First-principles data

Within r²SCAN, ilmenite CdSnO3 (space group R-3) is found to have a magnetic moment per formula unit of 0.00 μB. WRe2N (space group P3m1) was studied in r²SCAN, where its net moment equals 0.00 μB/formula unit. FeCr3C4 (space group Pmmm) was studied in GGA-PBEsol (remark: another spin order may be lower), where its total spin moment equals 5.13 μB per formula unit. BeB2O4 (space group P2_1/m) was studied in r²SCAN, where its magnetic moment per formula unit equals 0.00 μB. MgMnAl9 (space group P6_3/mmc) was studied in r²SCAN, where its magnetic moment per formula unit equals 1.93 μB. Within HSE, NiV11O18 (space group P1) is found to have a total magnetic moment per formula unit of 3.0 μB. Co4Ni3 (space group I4/mmm) was studied in r²SCAN, where its magnetic moment equals 9.56 μB per formula unit. Within r²SCAN, ScPt8P2 (space group C2/m) is found to have a net moment of 0.00 μB/formula unit. Zn4O(BO3)2 (space group P1) was studied in r²SCAN, where its net magnetic moment per formula unit equals 0.00 μB. Within r2SCAN+rVV10, Cs2Gd2Se3S (space group P3m1) is found to have a total spin moment per formula unit of 0.00 μB. Within GGA-PBE, Ni7Cu3Te2 (space group P-4m2) is found to have a net moment of 0.00 μB per formula unit. Within r²SCAN, NaAgF2 (space group P3m1) is found to have a net moment of 0.00 μB/formula unit. Within HSEsol, MgCdMn4Te6 (space group P3m1) (remark: not the ground state) is found to have a total spin moment per formula unit of 20.00 μB. Ni2CoFe3(PO4)6 (space group R3) was studied in r2SCAN+U, where its net magnetic moment equals 22.04 μB per formula unit. Within r²SCAN, K5La4Si4O16F (space group I-4) is found to have a net magnetic moment of 0.00 μB/formula unit. CrTiHfN3 (space group P3m1) was studied in GGA-PBEsol, where its magnetic moment equals 0.00 μB per formula unit. Within GGA-PBEsol, Ta2Ni9Zn (space group P-3m1) is found to have a total magnetic moment of 0.00 μB per formula unit. Ba2UCuO6 (space group I4/m) was studied in GGA-PBEsol (remark: other calculations of this phase find no net moment), where its magnetic moment equals 1.0 μB/formula unit. Within HSE06+D3, ZnBeS2 (space group R3m) is found to have a net moment of 0.00 μB/formula unit. RbBaCaH3S (space group P4/nmm) was studied in r²SCAN, where its magnetic moment per formula unit equals 0.00 μB. Within GGA-PBEsol, cubic double perovskite barium iron molybdate is found to have a total spin moment per formula unit of 4.0 μB. Ca2ZnAs2 (space group Pm) was studied in r²SCAN, where its net magnetic moment equals 0.00 μB/formula unit. Within r²SCAN, Fe2Ni2Ir (space group C2/m) is found to have a total magnetic moment of 8.24 μB per formula unit. BaBeNpS4 (space group P2_1/m) was studied in r²SCAN, where its magnetic moment per formula unit equals 3.00 μB. Ca4Gd3I17 (space group P1) was studied in r²SCAN (remark: the magnetic order is undecided), where its total spin moment per formula unit equals 21.00 μB. Within r²SCAN, L12 Mn3Sb (space group Pm-3m) is found to have a magnetic moment per formula unit of 3.17 μB. Y2MnC2 (space group Pnma) was studied in r²SCAN, where its magnetic moment equals 0.00 μB per formula unit. Within PBE+U, Y2Ag2Mn3O10 (space group I4/mmm) (remark: another spin order may be lower) is found to have a magnetic moment of 8.99 μB/formula unit. Na2FeRhO4 (space group P2/m) was studied in r2SCAN+U, where its magnetic moment equals 0.00 μB/formula unit. Ba2DyReO6 (space group Fm-3m) was studied in r²SCAN (remark: 4f moments left out), where its magnetic moment per formula unit equals 0.00 μB. Within HSE, PbPtO4 (space group P2_1/m) is found to have a magnetic moment of 0.00 μB per formula unit. Within r2SCAN+U+rVV10, NaCu2TeCl8 (space group P-1) is found to have a magnetic moment of 1.00 μB/formula unit.